Simulation summary

Task: estimate the PBE result for AgLiSb2F12 in R-3m.
Answer: unit cell volume (hexagonal axes, 48 atoms) 852.5 Å³

Q: What does r2SCAN give for Ag3Ga in P-6m2?
A: The cell volume is 68.12 Å³, the number of atoms in the cell is 4 and the volume per atom is 17.03 Å³.

Task: estimate the r2SCAN result for MnRh2Ga2Al2 in P4mm.
Answer: volume of the conventional unit cell 209.3 Å³ and number of formula units Z 2

Q: What does r2SCAN give for Ge3Si in P63mc?
A: The cell volume V is 177.1 Å³ and the number of atoms in the cell is 8.

Q: What does r2SCAN+rVV10 give for ReCd11As24 in C222?
A: The unit-cell volume is 1770 Å³ and the number of formula units Z is 2.

Q: What does PBEsol give for BaMgBiBr in R-3m?
A: The conventional cell volume (hexagonal axes, Z = 6) is 831.1 Å³.

Q: What does r2SCAN give for K2ZrO3 in C2/m?
A: The unit-cell volume is 370.8 Å³ and the number of formula units Z is 4.

Task: estimate the rev-vdW-DF2 result for LaIn2Se4 in R-3m.
Answer: cell volume (hexagonal axes, 21 atoms) 676.4 Å³

Q: What does r2SCAN give for NdSF in P4/nmm?
A: The conventional cell volume is 106.6 Å³ and the number of atoms in the cell is 6.

Task: estimate the r2SCAN+D3(BJ) result for LuB12 in Fm-3m.
Answer: unit cell volume 408.0 Å³ and number of atoms in the cell 52

Task: estimate the PBEsol result for Ba2Cd2O2SeTe in P3m1.
Answer: unit cell volume (Z = 1) 207.5 Å³ and volume per atom 25.94 Å³

Q: What does r2SCAN give for Mo2Mn in I4/mmm (remark: not the ground state)?
A: The volume of the conventional unit cell is 89.41 Å³, the number of formula units Z is 2 and the volume per atom is 14.90 Å³.